{"compound": "layered perovskite Sr2MoO4", "space_group": "I4/mmm", "method": "PBEsol+DMFT at 600 K", "magnetic-ion character at the poorer band edge in DMFT, set to 0 if gapless or if a wide band determines the gap [%]": 0.00}